Simulation summary

pyrochlore Bi2Sn2O7 [Fd-3m] by r²SCAN => ΔH_f -1.61 eV/atom
Ca₂SrS₃ [P-3m1], at 600 K by r²SCAN => frequency below which phonons contribute 50% of κ_L 86 1/cm, frequency below which phonons contribute 90% of κ_L 175 1/cm
InRhFeHf [P4₂/mmc] by PBEsol => density of electronic states g(E) within roughly 0.4 eV on either side of the Fermi level 0.558 states/eV per atom, ΔE relative to the F-43m configuration -0.675 meV atom⁻¹
MgPSe2S [C2/m] by r2SCAN+rVV10 shifted to the HSE06 gap => refractive index in the long-wavelength limit 2.44, electronic part of the relative permittivity (ε_el) 5.93, refractive index n (λ = 589 nm) 2.57, zero-frequency electronic birefringence Δn(0) 0.327, double refraction for 589 nm light 0.390, Abbe coefficient 15
Mn₂Ag₂GeS₆ [C2/m] by r²SCAN => NN Mn–S separation 2.37 Å, NN Ge–S separation 2.38 Å, NN Ag–S separation 2.46 Å
InZnRh₄Sc₂ [P4/mmm] by r²SCAN => imaginary part of the dielectric constant due to interband transitions at 0.5 eV 59, imaginary part of the dielectric constant due to interband transitions at 0.75 eV 30, imaginary part of the dielectric constant due to interband transitions at 1 eV 33, imaginary part of the dielectric constant due to interband transitions at 1.25 eV 36, imaginary part of the dielectric constant due to interband transitions at 1.5 eV 27, imaginary part of the dielectric constant due to interband transitions at 2 eV 15
wurtzite AlN [P63mc], Be on Al's site next to C on N's site by PBE0 => complex binding energy for Be_{Al}[0] + C_{N}[0] -> (Be_{Al}–C_{N})[0] (positive means attraction) 1.14 eV, complex binding energy for Be_{Al}[-] + C_{N}[0] -> (Be_{Al}–C_{N})[-] (positive means attraction) 0.40 eV, complex binding energy for Be_{Al}[-] + C_{N}[-] -> (Be_{Al}–C_{N})[2-] (positive means attraction) -0.82 eV
AlIn₂N₂P [Imm2], (010)-oriented surface, 5.0 Å film by HSE06 => density of electronic states g(E) within roughly 0.2 eV on either side of the Fermi level 0.134 states/eV per atom
Bi₄La₅Te [Immm] by r2SCAN+rVV10 => atomic volume 35.8 Å³/atom
ZrP2S6 [P42/m], at 300 K by r²SCAN => frequency ω at which the normalized cumulative κ_L of 100 nm grains reaches 50% 44 1/cm, frequency ω at which the normalized cumulative κ_L of 100 nm grains reaches 90% 165 1/cm
Np₃TlK₄O₁₂ [Im-3m] by HSE06 => calculated band gap E_g 0.31 eV
Ag₂RbAsS₄ [I222], (010)-oriented surface by r2SCAN+rVV10 => surface ionization energy 5.02 eV